vdW-DF-cx run on cobalt monoboride in Cmcm, no. 63 finished: conventional cell volume (8 atoms) = 61.64 Å³
PET-OMAD-S+D3(BJ) (machine-learned potential) run on SrMg2Bi2 in P-3m1, no. 164 finished: unit cell volume (Z = 1) = 148.4 Å³
r2SCAN run on lanthanum metaborate in C2/c, no. 15 finished: cell volume (Z = 4) = 422.4 Å³
r2SCAN run on CaBe2P2 in P-3m1, no. 164 finished: volume of the unit cell = 80.10 Å³, number of atoms in the cell = 5, volume per atom = 16.02 Å³
r²SCAN+D4 run on diselenium dichloride in Pcca, no. 54 finished: cell volume V (Z = 4) = 466.4 Å³
PBEsol run on Pd3B in P6322 finished: unit cell volume (Z = 2) = 103.8 Å³
r2SCAN run on CsKMgTe2 in P-4m2, no. 115 finished: unit-cell volume = 209.4 Å³, number of formula units Z = 1
PBE run on ordered Si0.5Sn0.5 in Pmm2, no. 25 finished: cell volume = 222.7 Å³, number of atoms in the cell = 8, volume per atom = 27.84 Å³